{"formula": "Ra2AmSbO6", "sg": "R-3m", "xc": "DFT (r2SCAN)", "Am spin moment magnitude (with SOC) [μB]": 5.18, "total ms (with SOC) [μB per formula unit]": 5.82}
{"formula": "CaMnSbO6", "sg": "P-31c", "xc": "r²SCAN+U", "Mn spin moment magnitude (with SOC) [μB]": 2.52, "total ms (with SOC) [μB per formula unit]": 2.00}
{"formula": "CoPdSb2", "sg": "P-3m1", "xc": "DFT (r2SCAN)", "Co spin moment magnitude (with SOC) [μB]": 0.59}
{"formula": "MnCoPtAl", "sg": "F-43m, no. 216", "xc": "DFT (r2SCAN)", "Mn spin moment magnitude (with SOC) [μB]": 3.58, "Co spin moment magnitude (with SOC) [μB]": 1.49, "Pt spin moment magnitude (with SOC) [μB]": 0.24, "total ms (with SOC) [μB per formula unit]": 5.02}
{"formula": "Ni2RhTe2", "sg": "P21/m, no. 11", "xc": "DFT (r2SCAN)", "Rh spin moment magnitude (with SOC) [μB]": 0.19}
{"formula": "Cs2TlNpBr6", "sg": "Pmmn, no. 59", "xc": "r²SCAN+U", "Np spin moment magnitude (with SOC) [μB]": 3.63, "total ms (with SOC) [μB per formula unit]": 3.88}
{"formula": "Rb3Tl3CoF8", "sg": "R-3m", "xc": "r²SCAN+U", "Co spin moment magnitude (with SOC) [μB]": 2.66, "total ms (with SOC) [μB per formula unit]": 3.00}
{"formula": "RbTiTe2", "sg": "C2/c, no. 15", "xc": "r²SCAN+rVV10", "Ti spin moment magnitude (with SOC) [μB]": 0.89}